NiAl₅ (space group No. 123); DFT-r2SCAN; intensity reflection coefficient at 450 nm: 82 %; intensity reflection coefficient at 550 nm: 82 %; intensity reflection coefficient at 633 nm: 79 %; intensity reflection coefficient at 650 nm: 79 %
ZnGe₂P (space group No. 25); DFT-r2SCAN; intensity reflection coefficient at 450 nm: 35 %; intensity reflection coefficient at 550 nm: 34 %; intensity reflection coefficient at 633 nm: 33 %; intensity reflection coefficient at 650 nm: 32 %
Y₅P₄Te (space group No. 71); DFT-r2SCAN; intensity reflection coefficient at 450 nm: 35 %; intensity reflection coefficient at 550 nm: 33 %; intensity reflection coefficient at 633 nm: 32 %; intensity reflection coefficient at 650 nm: 32 %
Ti₄WPd₃ (space group No. 123); DFT-r2SCAN; intensity reflection coefficient at 450 nm: 45 %; intensity reflection coefficient at 550 nm: 53 %; intensity reflection coefficient at 633 nm: 56 %; intensity reflection coefficient at 650 nm: 56 %
Sc2ZrRu5B2 (space group P4/mbm); DFT-r2SCAN; intensity reflection coefficient at 450 nm: 49 %; intensity reflection coefficient at 550 nm: 45 %; intensity reflection coefficient at 633 nm: 41 %; intensity reflection coefficient at 650 nm: 42 %
La₂Pd₄InSb₃ (space group No. 115); DFT-r2SCAN; intensity reflection coefficient at 450 nm: 41 %; intensity reflection coefficient at 550 nm: 48 %; intensity reflection coefficient at 633 nm: 47 %; intensity reflection coefficient at 650 nm: 47 %
Ti₂TaAl (space group No. 63); DFT-r2SCAN; intensity reflection coefficient at 450 nm: 51 %; intensity reflection coefficient at 550 nm: 53 %; intensity reflection coefficient at 633 nm: 54 %; intensity reflection coefficient at 650 nm: 54 %
La₆Os₂PtBr₃ (space group No. 12); r2SCAN+rVV10; intensity reflection coefficient at 450 nm: 37 %; intensity reflection coefficient at 550 nm: 32 %; intensity reflection coefficient at 633 nm: 35 %; intensity reflection coefficient at 650 nm: 35 %